Computed values

trigonal AuAg2In in No. 164 / PET-OMat-S (machine-learned potential) / unit cell volume: 78.22 Å³ / number of atoms in the cell: 4
Si24TeSe47 in P1 / rev-vdW-DF2 / volume of the conventional unit cell: 2011 Å³ / number of formula units Z: 1
monoclinic Ca2ThI6 in No. 10 / r²SCAN+rVV10 / conventional cell volume (18 atoms): 712.8 Å³ / volume per atom: 39.60 Å³
Bi2O3 in Pna21 / r2SCAN / unit cell volume: 339.0 Å³ / number of formula units Z: 4
tetragonal Ti2NbMo5 in No. 131 / r2SCAN / unit-cell volume: 254.1 Å³ / number of formula units Z: 2
rhombohedral Ag6Ga7O14 in No. 148 / r2SCAN / volume of the unit cell (hexagonal axes): 989.0 Å³ / number of atoms in the cell: 81
MgPt3 in Pm-3m / r2SCAN / unit cell volume: 60.62 Å³ / number of formula units Z: 1
orthorhombic Pd3Pt3Cu2 in No. 71 / HSE06 / cell volume (16 atoms): 227.8 Å³
orthorhombic SrHfO3 (strontium hafnate) in No. 74 / rev-vdW-DF2 / volume of the conventional unit cell (20 atoms): 273.5 Å³
monoclinic Sr3Au2Sn2Pb2 in No. 8 / HSE06 / unit-cell volume: 537.0 Å³ / number of atoms in the cell: 18
trigonal In4NAs2P in No. 156 / GFN1-xTB (tight binding) / unit cell volume: 196.7 Å³ / number of atoms in the cell: 8
zircon-type scandium phosphate in No. 141 / PBE / cell volume V (Z = 4): 259.3 Å³ / volume per atom: 10.81 Å³